Calculated properties

HSE06 gives Pd migration by the interstitial mechanism in GaP (zinc-blende, charge 0) an activation energy for 3D migration of 0.41 eV.
r2SCAN predicts that interstitial vanadium diffusion in diamond-cubic C (charge state +1) has a migration barrier for 3D diffusion of 3.09 eV.